Computed values

According to DFT-PBEsol, the (001) surface plane of In5Sn2 (C2/m, no. 12) (14.7 Å film) has a mean distance to the nearest neighbour of 3.166 Å, a distance between the film's outermost nuclei of 13.33 Å and a shortest distance between two atoms of 3.132 Å.
At the DFT (r2SCAN) level, the (100) surface plane of Ti2W2CN (I-4m2, no. 119) (6.3 Å film) shows a mean distance to the nearest neighbour of 2.053 Å, a distance between the film's outermost nuclei of 4.663 Å and a shortest distance between two atoms of 1.939 Å.
According to DFT (r2SCAN), the (110) surface of Ba2Zn (I4/mmm) (14.3 Å film) has a mean distance to the nearest neighbour of 3.400 Å, a distance between the film's outermost nuclei of 11.73 Å and a shortest distance between two atoms of 3.337 Å.
According to DFT (r2SCAN), Al3B2As5 (Imm2) (on the lattice of Ga3B2As5) has a mean distance to the nearest neighbour of 2.206 Å and a mean distance from the Al site to its 4 nearest neighbours of 2.422 Å.
According to DFT (r2SCAN), the (001) surface of Ni4AgS8 (F-43m) (14.4 Å film) has a mean distance to the nearest neighbour of 2.255 Å, a distance between the film's outermost nuclei of 12.51 Å and a shortest distance between two atoms of 2.207 Å.
According to DFT (r2SCAN), TaTiSi (I4/mmm) (on the lattice of ZrTiSi) has a mean distance to the nearest neighbour of 2.711 Å and a mean distance from the Ta site to its 5 nearest neighbours of 2.752 Å.
At the DFT (r2SCAN) level, Ta2Al (Fmmm, no. 69) (on the lattice of Mo2Al) shows a mean distance to the nearest neighbour of 2.658 Å and a mean distance from the Ta site to its 8 nearest neighbours of 2.722 Å.
At the DFT-PBEsol level, a (110)-oriented slab of Ce4N2Se3 (about 8 Å thick, with S for the outermost Se) shows a mean distance to the nearest neighbour of 2.421 Å, a height between the outermost atoms of 7.255 Å and a distance from a replaced site to the nearest atom of the rest of the film of 2.780 Å.